Sr2PdCu (R3m)
functional: DFT (LDA)
cell volume V (hexagonal axes): 357.0 Å³
number of atoms in the cell: 12

NbMo (Amm2)
functional: SevenNet-0 (machine-learned potential)
unit cell volume (16 atoms): 272.4 Å³

tin monoxide (Pbcm)
functional: rev-vdW-DF2
unit cell volume (8 atoms): 145.2 Å³
volume per atom: 18.15 Å³

tellurium disulfide (R-3m)
functional: r2SCAN+rVV10
volume of the conventional unit cell (hexagonal axes, Z = 3): 224.5 Å³

CsRb3Na4Se2Te2 (I4mm)
functional: PET-MAD-S 1.6 (machine-learned potential)
unit cell volume (24 atoms): 830.2 Å³
volume per atom: 34.59 Å³

Ta5Bi (Cmmm)
functional: SevenNet-l3i5 (machine-learned potential)
remark: doubtful: it relaxed to a cell whose proportions differ from the given one's by over 8%
unit cell volume (Z = 2): 230.6 Å³

Rh2Ge3Te3 (P1)
functional: r2SCAN+rVV10
conventional cell volume (Z = 4): 720.0 Å³

BeNbOsGa (F-43m)
functional: PET-MAD-S 1.6+D3(BJ) (machine-learned potential)
unit-cell volume (16 atoms): 222.0 Å³

HfPS (P4/nmm)
functional: SG4
unit-cell volume: 95.33 Å³
number of atoms in the cell: 6
volume per atom: 15.89 Å³

BaSr5ZrO8 (Immm)
functional: DFT (PBEsol)
unit-cell volume (30 atoms): 530.1 Å³

TiCoAg (I4mm)
functional: DFT (PBEsol)
unit cell volume: 84.62 Å³
number of atoms in the cell: 6

lead selenide (P63/mmc)
functional: DFT (r2SCAN)
volume of the unit cell: 119.5 Å³
number of atoms in the cell: 4